Simulation summary

Crystal; Space group; System; Theory; Result
413 MAX phase AlTi₄N₃; -; face: (0 0 1); r²SCAN; "surface energy of the most stable (001) termination 1.98 J/m^2; work function of the most stable (001) termination 4.04 eV"
Zn4O2NF; Pc; -; r²SCAN; V/N 12.4 Å³ per atom